formula	symmetry	system	functional	cell volume per atom [Å3/atom]
WNb4	C2/m	-	r2SCAN	17
HfZrNb2Sn2	Fmm2	-	PBEsol	21
La3Ga2	C2/c	-	r2SCAN	28
KAu3Ge2	Cmcm	-	r2SCAN	23
BaSrCa2Sb2	I4mm	-	PET-OMat-S (machine-learned potential)	37
InAl3P3N	Pmm2	-	PET-MAD-S 1.6 (machine-learned potential)	19
RuW3C2N2	P3m1	-	PET-OMat-S (machine-learned potential)	11
CsLiSe	P4/nmm	-	TM	28
BaGaBi	P63mc	-	r2SCAN+rVV10	34
ScAs0.5V0.5O4	I41/amd	chemically disordered alloy	r2SCAN	12
SrCaO2	P-3m1	P-3m1 chemical order, 38% hetero-pairs	rigid-ion Morse (force field)	15
Mg2CdSn3O6	Cm	-	r2SCAN	17